formula	space group	functional	refractive index at long wavelengths	electronic permittivity	refractive index at 589 nm	birefringence at long wavelengths	birefringence at 589 nm	Abbe number
ReO<sub>3</sub>Cl	P2<sub>1</sub>/c, no. 14	r2SCAN+rVV10 shifted to the HSE06 gap	1.99	3.97	2.05	0.023	0.024	25